DFT results

r²SCAN run on MoZn7 (Fm-3m), interstitial C (remark: sensitive to the k-mesh) finished: binding energy for single-C insertion = -1.89 eV